Calculated properties

Calculations on CdIrSr2 (space group Cm) (+2.25% biaxial strain in the (001) plane) with PBEsol yield a min. optical phonon freq. at Γ (imag. as negative) of 78.41 cm^-1. Calculations on n-type carriers in IrSiS (space group P21/c) with r2SCAN + spin-orbit coupling (remark: The undoped crystal's own electrons and holes change the coefficient by 10 μV/K or more up to 10¹⁸ per cm³ at 900 K, and the second set's often at heavier doping and lower temperature too. Those values hang on the gap, and on giving electrons and holes the same relaxation time. r2SCAN usually makes a gap too narrow. HSE06 gives these bands a gap of 1.75 eV) yield a S (900 K, doping 1e+18 cm⁻³) of -692 μV K⁻¹, a S (900 K, doping 1e+19 cm⁻³) of -548 μV K⁻¹, a S (900 K, doping 1e+20 cm⁻³) of -351 μV K⁻¹ and a S (900 K, doping 1e+21 cm⁻³) of -159 μV K⁻¹.